Computed values

Task: estimate the MACE-MPA-0 (machine-learned potential) result for MgCdHg2S4 (space group P3m1).
Answer: unit cell volume 414.3 Å³, number of atoms in the cell 16 and volume per atom 25.90 Å³

Task: estimate the HSE result for TiMo2Ru (space group Immm).
Answer: unit cell volume 119.0 Å³, number of atoms in the cell 8 and volume per atom 14.88 Å³

Q: What does GGA-PBEsol give for LuAgO2 (space group P63/mmc)?
A: The unit-cell volume (Z = 2) is 123.3 Å³ and the volume per atom is 15.41 Å³.

Task: estimate the r²SCAN result for Mg3Pd3Au2 (space group Pbam).
Answer: cell volume 256.6 Å³ and number of formula units Z 2

Q: What does r²SCAN give for Cu2Al6O5(BO3)4 (space group Cm)?
A: The cell volume V (Z = 2) is 634.5 Å³.

Q: What does GGA-PBE give for ZrSiO4 (space group P2/c)?
A: The conventional cell volume (12 atoms) is 138.1 Å³.

Task: estimate the SevenNet-l3i5 (machine-learned potential) result for RbCr5S8 (space group C2/m).
Answer: unit cell volume (28 atoms) 537.1 Å³

Task: estimate the r²SCAN result for Gd3Ni6Sn2 (space group Im-3m).
Answer: volume of the conventional unit cell 763.4 Å³ and number of atoms in the cell 44

Task: estimate the r²SCAN result for YSc4N5 (space group I4/m).
Answer: unit cell volume 242.8 Å³ and number of atoms in the cell 20

Task: estimate the r²SCAN result for Hf2Nb3C2 (space group I4/mmm).
Answer: volume of the conventional unit cell 213.6 Å³ and number of atoms in the cell 14

Q: What does r²SCAN give for Co3In2S2 (space group R-3m)?
A: The unit cell volume (hexagonal axes, 21 atoms) is 333.5 Å³.

Q: What does PET-OMat-S (machine-learned potential) give for CoAl3 (space group P4/mmm)?
A: The volume of the conventional unit cell is 56.90 Å³ and the number of atoms in the cell is 4.

Q: What does GGA-PBE give for AlInO3 (space group R-3c)?
A: The conventional cell volume (hexagonal axes, 30 atoms) is 308.2 Å³ and the volume per atom is 10.27 Å³.

Task: estimate the B3LYP result for Pb7ZnTi8O24 (space group Pm).
Answer: unit-cell volume (Z = 1) 568.0 Å³

Task: estimate the GGA-PBEsol result for Mg6InSn (space group P4/mmm).
Answer: unit cell volume (8 atoms) 176.4 Å³

Q: What does SevenNet-l3i5 (machine-learned potential) give for LiBi (space group Pm-3m)?
A: The volume of the conventional unit cell is 46.81 Å³, the number of atoms in the cell is 2 and the volume per atom is 23.40 Å³.

Q: What does GGA-PBEsol give for NiRu2 (space group P-3m1)?
A: The volume of the unit cell (3 atoms) is 37.67 Å³ and the volume per atom is 12.56 Å³.

Task: estimate the GGA-PBE result for fcc Fe (space group Fm-3m) (remark: not the ground state).
Answer: volume of the conventional unit cell 42.69 Å³, number of atoms in the cell 4 and volume per atom 10.67 Å³

Task: estimate the HSE result for CsNbO3 (space group R-3).
Answer: cell volume V (hexagonal axes) 550.8 Å³ and number of atoms in the cell 30

Q: What does r²SCAN give for Ag2CuSbSe4 (space group I-42m)?
A: The unit cell volume (Z = 2) is 412.2 Å³.

Task: estimate the MACE-MPA-0+D3(BJ) (machine-learned potential) result for KScHf2O6 (space group Amm2).
Answer: unit cell volume (Z = 2) 276.2 Å³

Q: What does rMS-RPBEl give for ScMnNiPt (space group F-43m)?
A: The unit cell volume (Z = 4) is 246.7 Å³.

Q: What does r2SCAN+rVV10 give for C2H4ONF (space group P-1)?
A: The unit cell volume (Z = 2) is 153.7 Å³.

Task: estimate the r²SCAN result for Mg2Hf3ZrIn2 (space group Fmmm).
Answer: cell volume 684.1 Å³ and number of atoms in the cell 32

Q: What does GGA-PBEsol give for KPd2P2 (space group I4/mmm)?
A: The cell volume V is 206.1 Å³ and the number of atoms in the cell is 10.

Q: What does SevenNet-l3i5 (machine-learned potential) give for RbNbS3 (space group Amm2)?
A: The conventional cell volume is 252.6 Å³, the number of formula units Z is 2 and the volume per atom is 25.26 Å³.

Q: What does r2SCAN+rVV10 give for CsNiCrI6 (space group F-43m)?
A: The unit cell volume is 1362 Å³ and the number of atoms in the cell is 36.

Task: estimate the PET-OMat-S (machine-learned potential) result for Hf2TaCo9 (space group R-3m).
Answer: volume of the conventional unit cell (hexagonal axes, 36 atoms) 456.2 Å³ and volume per atom 12.67 Å³

Q: What does r2SCAN+D3(BJ)-ATM give for ZrTi3O8 (space group Cm)?
A: The volume of the unit cell is 301.6 Å³ and the number of formula units Z is 2.

Task: estimate the MACE-MPA-0 (machine-learned potential) result for HfTiNS (space group P63mc).
Answer: unit cell volume (8 atoms) 106.8 Å³

Q: What does r2SCAN+rVV10 give for CaAg6Cd6 (space group Immm)?
A: The cell volume V is 520.0 Å³ and the number of formula units Z is 2.

Task: estimate the GGA-PBEsol result for NbCu2 (space group I4/mmm).
Answer: conventional cell volume (6 atoms) 80.62 Å³